Calculated properties

| Formula | Symmetry | System | Method | Remark | Result |
|---|---|---|---|---|---|
| amorphous 49.3In2O3–34.3SnO2–16.4ZrO2 (mol%) | - | - | r²SCAN+rVV10 | a learned potential made the glass | harmonic phonon specific heat at 500 K 0.431 J g⁻¹ K⁻¹; harmonic phonon specific heat at 600 K 0.444 J g⁻¹ K⁻¹ |
| Sc4RhPt5 | C2/m, No. 12 | - | r2SCAN | - | shear modulus 51.5 GPa; Young's modulus of elasticity 140 GPa; Poisson's ratio 0.36; density ρ 12.5 g/cm³; bulk modulus (K) 166 GPa; universal anisotropy index A^U 0.65 |
| La3Cu4Sn4 | Immm, No. 71 | - | r2SCAN | - | cell volume per atom 23 Å³ per atom |
| HfZr2N4 | Cmcm, No. 63 | - | r2SCAN | - | valence-band separation Ev1 − Ev2 0.28 eV |
| Ti2GeAsTe2 | P-4m2, No. 115 | - | r2SCAN | - | density of electronic states g(E) within roughly 0.2 eV on either side of the Fermi level 0.341 states/eV per atom |
| FeCo3B4 | Pm | -1.5% uniaxial strain along [010] | PBEsol | - | density of electronic states g(E) within roughly 0.2 eV on either side of the Fermi level 0.535 states/eV per atom; spin polarisation in the vicinity of the Fermi level -41.87 %; largest single-site spin moment (m_max) 0.851 Bohr magnetons; strain energy 1.731 meV atom⁻¹; uniaxial normal stress (compression negative) -4.986 GPa |
| ordered Al0.5In0.5AgO2 | P-3m1, No. 164 | - | SCAN | doubtful: it includes the strain energy of another functional's geometry | formation energy -1.7 eV per atom |
| Co2PtPdNi4 | Pmm2 | - | MACE-MPA-0 (machine-learned potential) | - | arithmetic mean of the Voigt and Reuss shear moduli 95.81 GPa; Hill Young's modulus EH 249.0 GPa; ν (Hill average) 0.299; longitudinal sound speed in the polycrystalline material 5.493 km s⁻¹; vt (polycrystal) 2.940 km s⁻¹; elastic-constant Debye temperature TD 424.1 K |
| MgTeO4 | P21/c, No. 14 | - | r2SCAN | - | valence-band separation Ev1 − Ev2 0.23 eV |
| Na6MgS4 | P63mc, No. 186 | Ca at the Na position, site 6c at 0.47 0.53 0.33 | HSE06 | - | ε(+1/0) − Ev 3.49 eV; donor ionization energy (+1/0) 0.07 eV |
| TeS7Br2 | Pnma, No. 62 | - | HSE06 | - | calculated band gap Eg 2.9 eV |
| Pnnm RuAs2(010) covered by P63/mmc AgCoO2(10-14), fit 3 | - | - | r²SCAN+rVV10 with HSE06 band edges | - | valence band step from RuAs2 to AgCoO2 -0.333 eV; conduction band step from RuAs2 to AgCoO2 1.46 eV |